Calculations on Hg₂BeTe₃ in Cmc2₁ (start: HSE06) with G₀W₀@HSE06 with spin-orbit coupling yield a computed band-gap energy of 1.26 eV. With DFT-HSE06, we obtain for SrSnCl₄ in I4̄m2 a computed band-gap energy of 2.72 eV. With r²SCANh, we obtain for Ba₂HfS₄ in I4/mmm a computed band-gap energy of 1.72 eV. Calculations on HfNbO₄ in I4̄m2 (at 4 GPa) with DFT-HSE06 yield a computed band-gap energy of 0.00 eV. Calculations on Y₄Po₃Te in Pm3̄m with mBEEF yield a computed band-gap energy of 0.00 eV. With DFT-HSE06, we obtain for ScAl3 in R-3m (on the lattice of YAl3) a computed band-gap energy of 0.00 eV. With r²SCAN+rVV10, we obtain for ReO2 in Pbcn a computed band-gap energy of 0.15 eV. Calculations on HfTi₂WN₄ in Pmm2 with PBEsol+DMFT yield a computed band-gap energy of 0.00 eV.